Calculated properties

r2SCAN meta-GGA predicts that a neutral Sr vacancy in SrZn2Ge2 [I4/mmm] (Sr-rich) has an energy of formation of 2.6 eV.
GGA-PBEsol gives a neutral Mo vacancy (next to 2 Mo and 6 V) in V2Mo3 [R-3m] (35-atom cell, Mo-rich) an energy of formation of 4.0 eV.
HSE06 hybrid DFT predicts that a neutral Co-site vacancy (V_Co) in MgZrCo [Cmcm, no. 63] (36 atoms per supercell, pure elements as reference) (remark: doubtful: it includes the strain energy of another functional's geometry) has an energy of formation of 0.8 eV.
WC gives a neutral Sb-site vacancy (V_Sb) in Ga3As2Sb [P-4m2, no. 115] (24 atoms per supercell, pure elements as reference) (remark: doubtful: it includes the strain energy of another functional's geometry) an energy of formation of 2.4 eV.
r2SCAN meta-GGA predicts that a neutral Sn-site vacancy (V_Sn) in Sr2SnS3F2 [Pnma, no. 62] (μ_Sn at the Sn-rich limit) has an energy of formation of 2.8 eV.
r2SCAN meta-GGA gives a neutral Sr-site vacancy (V_Sr) in SrCaSn2O6 [Pmn21, no. 31] (μ_Sr at the Sr-rich limit) an energy of formation of 10.2 eV.
r2SCAN meta-GGA gives a neutral S-site vacancy (V_S) in LaIn3S6 [P21/m, no. 11] (μ_S at the S-rich limit) an energy of formation of 1.9 eV.
r2SCAN meta-GGA predicts that a neutral Au antisite on the vanadium site (Au_V) in Hf2VAuC [P4/mmm, no. 123] (30 atoms per supercell, pure elements as reference) has an energy of formation of 1.7 eV.